Calculated properties

ZrFe2In in P4/mmm was studied in r²SCAN (remark: doubtful: it relaxed to a cell whose proportions differ from the given one's by over 8%), where its bulk modulus equals 101 GPa.
Within r2SCAN+rVV10, UCaLiS4 in No. 74 is found to have an energy of formation of -1.78 eV per atom.
The point defect V_Se in Al2Ag2TeSe3 in No. 5 (site 4c at 0.25 0.27 0.71) was studied in r2SCAN+rVV10 with HSE06 band edges, where its emission width at 300 K (hole capture at charge -1) equals 0.27 eV.
spinel In2ZnO4 was studied in Boltzmann equation in r2SCAN, where its share of the lattice thermal conductivity that is tunnelling between modes at 300 K by the Boltzmann equation in r2SCAN equals 2.38 %, its ratio of the best direction's lattice thermal conductivity to the worst's at 300 K by the Boltzmann equation in r2SCAN equals 1.00, its lattice thermal conductivity in its worst direction at 300 K by the Boltzmann equation in r2SCAN equals 18.20 W/(m K), its mean width of the phonons, as a share of their frequency, at 300 K by the Boltzmann equation in r2SCAN equals 1.50 % and its mean lattice thermal conductivity at 300 K by the Boltzmann equation in r2SCAN equals 18.20 W/(m K).
Within r²SCAN, GdY7O12 in I212121 is found to have a volume of 15.0 Å³ per atom.
Mg2PtAuSnSb in R3m was studied in r2SCAN+rVV10, where its energy above competing phases equals 2 meV/atom.
Sr2CoReO6 in R-3 was studied in r2SCAN+U, where its energy of formation equals -2.43 eV per atom.
Sn2Se3 in No. 164 was studied in optB86b-vdW, where its volume equals 26.2 Å³ per atom.
Within r2SCAN with HSE06 band edges, interstitial Mg in Mg2TiO4 in P4122 (in the growth that favours it most) (remark: further charges may be stable) is found to have a formation energy with Fermi level in mid gap of -0.78 eV.
crystalline Mo3Pt on top of a-Al2O3, with 2 O/nm² at the interface was studied in r2SCAN with HSE06 band edges (remark: a learned potential made the glass; doubtful), where its hole barrier equals 4.035 eV.
The point defect Ni_Co in CaFe2O4-type Co2CaO4 (site 4c at 0.06 0.25 0.39) was studied in r2SCAN with HSE06 band edges, where its unpaired electrons (charge 0) equals 1 and its unpaired electrons (charge -1) equals 2.
The point defect V_P in InCdPSe in No. 160 (in the growth that favours it most) was studied in r2SCAN+rVV10 with HSE06 band edges (remark: further charges may be stable), where its formation energy with Fermi level in mid gap equals 1.93 eV.
Within r²SCAN, Mg2O5S in No. 12 is found to have an electron Frohlich coupling of 5.17, an electron polaron binding of 218 meV, an electron polaron mass of 2.2 m_e, a hole Frohlich coupling of 19.7 and a mean longitudinal polar phonon of 39 meV.
ZrNb3S5Te3 in No. 156 was studied in r2SCAN+D3(BJ), where its lowest optical phonon at the zone centre (negative if imaginary) equals 18.84 cm⁻¹.
CuLa2Se in No. 63 was studied in r2SCAN+rVV10, where its interband ε2 (3 eV) equals 5.7 and its interband ε2 (5 eV) equals 7.1.
Zn4SeS3 in No. 121 was studied in r²SCAN, where its energy of formation equals -0.94 eV per atom.
HgPoCl in No. 12 was studied in r2SCAN+rVV10 shifted to the HSE06 gap, where its theoretical onset above band gap equals 0.22 eV, its direct absorption at 589 nm equals 12 per μm and its efficiency of an ideal solar cell 0.5 μm thick by direct absorption equals 17.9 %.
Tc4V2Nb8O7 in No. 123 was studied in r2SCAN, with independent particles, where its film's extinction coefficient k at 365 nm equals 3.07 and its film's refractive index n at 365 nm equals 2.86.
Within r2SCAN+U+rVV10, Rb3Tl3CuCl8 in C2/m is found to have a net moment of 0.07 μB per atom.
wurtzite-stannite Cu2CdSiS4 was studied in SevenNet-l3i5 (machine-learned potential), where its lowest optical phonon at the zone centre (negative if imaginary) equals 49.13 cm⁻¹.
Within r2SCAN+rVV10, P42/mnm IrO2(100) on P21/c Pd7Se2(001) is found to have a work of separation of 2.02 J/m², a shortest distance across of 2.03 Å and a contact potential of 1.34 eV.
Fe on Li's site in Li8N2Se in I41md (site 4a at 0 0 0.42) was studied in r2SCAN with HSE06 band edges, where its transition level above valence band (+3/+2) equals 0.41 eV, its transition level below conduction band (+3/+2) equals 2.59 eV, its transition level above valence band (+2/+1) equals 0.84 eV, its transition level below conduction band (+2/+1) equals 2.16 eV, its transition level above valence band (+1/0) equals 1.62 eV and its transition level below conduction band (+1/0) equals 1.38 eV.
CuHf5Sb3 in No. 193 was studied in r²SCAN, where its nearest neighbours (Hf–Cu) equals 2.66 Å, its nearest neighbours (Hf–Hf) equals 2.86 Å and its nearest neighbours (Hf–Sb) equals 2.92 Å.
FePO4-II (1 1 2) (O termination above O, O and PO, from the bulk band edges) was studied in r2SCAN+U, where its surface ionization energy equals 8.17 eV.
In3AuSr in No. 107 was studied in r²SCAN, where its theoretical band gap equals 0.00 eV.
Within HSE06, YScAlN3 in Cm is found to have a density of 4.814 g/cm³, a mean distance to the nearest neighbour of 2.127 Å, a lattice constant a of 16.34 Å, a lattice constant b of 3.145 Å, a lattice constant c of 5.720 Å and a β of the conventional cell of 107.8 °.
GaInPd2Sc4 in No. 166 was studied in r²SCAN, where its reflectance (450 nm) equals 37 %, its reflectance (550 nm) equals 36 %, its reflectance (633 nm) equals 36 % and its reflectance (650 nm) equals 36 %.
Within r²SCAN, Co2HfThH6 in No. 166 is found to have a mean Bader charge (Th) of 2.20 e, a mean Bader charge (Hf) of 1.75 e, a mean Bader charge (Co) of -0.34 e and a mean Bader charge (H) of -0.55 e.
SrCuZn2 in R-3m was studied in r²SCAN, where its interband ε2 (3 eV) equals 3.6 and its interband ε2 (5 eV) equals 5.5.
The point defect V_Hg in ZnHgS2 in No. 31 (in the growth that favours it most) was studied in r2SCAN with HSE06 band edges (remark: further charges may be stable), where its formation energy with Fermi level in mid gap equals 1.36 eV.
Sm2GeO5 in No. 14 was studied in r²SCAN, where its energy of formation equals -3.12 eV per atom.
Within r²SCAN, MgCsH3 (10-14) in No. 166 (half a plane of Mg2H2 termination above 2 H, from the bulk band edges) is found to have a surface electron affinity of 1.72 eV.